First-principles data

Q: What does r2SCAN+rVV10 with HSE06 band edges give for P on S's site in β-GaS (P63/mmc)?
A: The free-to-bound emission linewidth at room temperature (electron capture in charge state 0) is 0.30 eV.

Q: What does r2SCAN with HSE06 band edges give for an O vacancy (VO) in monoclinic HfTiO₄ (P2/c) (Wyckoff position 4g (0.24, 0.08, 0.59)) (remark: further charges may be stable)?
A: The emission bandwidth at room temperature for hole capture by a center of charge +1 is 0.62 eV.

Task: estimate the r2SCAN with HSE06 band edges result for antisite O on the F sublattice (OF) in tetragonal Sr₂TiO₃F₂ (P4/nmm) (Wyckoff position 2c at (0.25, 0.25, 0.56)) (remark: further charges may be stable).
Answer: free-to-bound emission linewidth at room temperature (electron capture in charge state 0) 0.63 eV

Q: What does r2SCAN+rVV10 with HSE06 band edges give for a S vacancy (VS) in rhombohedral KDyS₂ (R-3m) (remark: further charges may be stable)?
A: The emission bandwidth at room temperature for hole capture by a center of charge +1 is 0.49 eV.

Q: What does r2SCAN with HSE06 band edges give for Ni at the vanadium position (Ni_V) in orthorhombic BiVO₄ (remark: further charges may be stable)?
A: The emission bandwidth at room temperature for hole capture by a center of charge -3 is 0.55 eV.

Q: What does r2SCAN+rVV10 with HSE06 band edges give for Te vacancy in Ba2OTe (P4/nmm)?
A: The emission bandwidth at room temperature for hole capture by a center of charge +1 is 0.38 eV.

Q: What does r2SCAN+rVV10 with HSE06 band edges give for a S vacancy (VS) in cubic RbPaS₃ (Pm-3m) (remark: further charges may be stable)?
A: The emission bandwidth at room temperature for hole capture by a center of charge +1 is 0.31 eV.

Q: What does r2SCAN with HSE06 band edges give for K at the Ba position (KBa) in fresnoite (Ba₂TiSi₂O₈) (remark: further charges may be stable)?
A: The free-to-bound emission linewidth at room temperature (electron capture in charge state 0) is 0.85 eV.

Q: What does DD-RSH-CAM give for Ru at the Ta position (RuTa) in orthorhombic Ta₃N₅ (Cmcm) (Wyck. 8f, x/a = 0, y/b = 0.13, z/c = 0.56)?
A: The free-to-bound emission linewidth at room temperature (electron capture in charge state 0) is 0.44 eV.

Task: estimate the r2SCAN with HSE06 band edges result for antisite vanadium on the Zn sublattice in triclinic BiZn₂VO₆ (P-1) (on the 2i (0.28, 0.39, 0.67) site).
Answer: free-to-bound emission linewidth at room temperature (electron capture in charge state +3) 0.59 eV

Q: What does r2SCAN+rVV10 with HSE06 band edges give for a Cd vacancy (VCd) in cubic Cd₄Te₃Se (P-43m)?
A: The free-to-bound emission linewidth at room temperature (electron capture in charge state -1) is 0.32 eV.

Q: What does r2SCAN with HSE06 band edges give for Ta on In's site in Ba2InTaO6 (Fm-3m) (remark: further charges may be stable)?
A: The emission bandwidth at room temperature for hole capture by a center of charge +1 is 0.65 eV.

Task: estimate the r2SCAN+rVV10 with HSE06 band edges result for the Sn self-interstitial (Snᵢ) in ilmenite-type TiSnO₃ (remark: further charges may be stable).
Answer: emission bandwidth at room temperature for hole capture by a center of charge +1 0.55 eV

Q: What does r2SCAN with HSE06 band edges give for Mg at the Y position (MgY) in orthorhombic SrY₂O₄ (Cmcm)?
A: The free-to-bound emission linewidth at room temperature (electron capture in charge state 0) is 0.65 eV.

Task: estimate the r2SCAN with HSE06 band edges result for N on O's site in BaSm2PtO5 (P4/mbm) (site 8k at 0.36 0.86 0.26).
Answer: free-to-bound emission linewidth at room temperature (electron capture in charge state 0) 0.53 eV

Task: estimate the r2SCAN with HSE06 band edges result for Na at the Sr position (NaSr) in cubic LiSr₂(CN₂)Br₃ (Fd-3m) (remark: further charges may be stable).
Answer: free-to-bound emission linewidth at room temperature (electron capture in charge state 0) 0.60 eV

Q: What does r2SCAN+rVV10 with HSE06 band edges give for F at the S position (FS) in triclinic K₂Au₂SnS₄ (P-1) (on the 2i (0.21, 0.5, 0.26) site)?
A: The free-to-bound emission linewidth at room temperature (electron capture in charge state 0) is 0.50 eV.

Q: What does r2SCAN with HSE06 band edges give for a Zn vacancy (VZn) in tetragonal Zn₄BeS₅ (I-4m2) (4e site (0, 0, 0.2)) (remark: further charges may be stable)?
A: The free-to-bound emission linewidth at room temperature (electron capture in charge state -1) is 0.34 eV.

Task: estimate the r2SCAN with HSE06 band edges result for O vacancy in CdZnO2 (Pna21) (site 4a at 0.06 0.61 0.36) (remark: further charges may be stable).
Answer: emission bandwidth at room temperature for hole capture by a center of charge 0 0.40 eV

Q: What does r2SCAN+rVV10 with HSE06 band edges give for interstitial Ru (Ruᵢ) in alpha-GeTe?
A: The emission bandwidth at room temperature for hole capture by a center of charge -1 is 0.20 eV.

Q: What does r2SCAN with HSE06 band edges give for a S vacancy (VS) in orthorhombic Hf₂N₂S (Immm)?
A: The emission bandwidth at room temperature for hole capture by a center of charge 0 is 0.40 eV.

Q: What does r2SCAN with HSE06 band edges give for Eu on La's site in LaSbO4 (P21/c)?
A: The emission bandwidth at room temperature for hole capture by a center of charge -1 is 0.51 eV.

Task: estimate the r2SCAN with HSE06 band edges result for an O vacancy (VO) in CaFe2O4-type SrSc₂O₄ (Wyckoff position 4c at (0.07, 0.25, 0.57)) (remark: further charges may be stable).
Answer: emission bandwidth at room temperature for hole capture by a center of charge +1 0.62 eV

Task: estimate the HSE06 result for Ni on Si's site in orthorhombic Ba2SiO4 (Pnma).
Answer: emission bandwidth at room temperature for hole capture by a center of charge -2 0.71 eV

Task: estimate the r2SCAN with HSE06 band edges result for interstitial Cu (Cuᵢ) in aragonite-type BaCO₃ (remark: further charges may be stable).
Answer: emission bandwidth at room temperature for hole capture by a center of charge -1 0.74 eV

Q: What does HSE06 give for the O self-interstitial (Oᵢ) in rhombohedral BaTiO₃?
A: The free-to-bound emission linewidth at room temperature (electron capture in charge state +1) is 0.85 eV.

Q: What does r2SCAN with HSE06 band edges give for vanadium at the Cu position in orthorhombic Cu₂SiSeS₂ (Imm2) (remark: further charges may be stable)?
A: The free-to-bound emission linewidth at room temperature (electron capture in charge state +2) is 0.24 eV.

Q: What does r2SCAN with HSE06 band edges give for Ni at the Ga position (NiGa) in cubic GaP (remark: further charges may be stable)?
A: The free-to-bound emission linewidth at room temperature (electron capture in charge state 0) is 0.26 eV.

Q: What does r2SCAN with HSE06 band edges give for F at the O position (FO) in triclinic Hf₇ZrO₁₆ (P1) (on the 1a site, fractional coordinates 0.19, 0.55, 0.4)?
A: The emission bandwidth at room temperature for hole capture by a center of charge 0 is 0.63 eV.

Q: What does r2SCAN with HSE06 band edges give for F at the Se position (FSe) in monoclinic Zn₃Se₂S (Cc) (on the 4a site, fractional coordinates 0.38, 0.25, 0.63)?
A: The emission bandwidth at room temperature for hole capture by a center of charge -1 is 0.46 eV.

Q: What does r2SCAN with HSE06 band edges give for a Pd vacancy (VPd) in orthorhombic BiCuPdSe₃ (P2₁2₁2₁)?
A: The emission bandwidth at room temperature for hole capture by a center of charge +1 is 0.18 eV.

Task: estimate the r2SCAN+rVV10 with HSE06 band edges result for antisite Sb on the S sublattice (SbS) in triclinic Sb₂S₃ (P-1) (on the 2i (0.28, 0.43, 0.61) site).
Answer: emission bandwidth at room temperature for hole capture by a center of charge -1 0.36 eV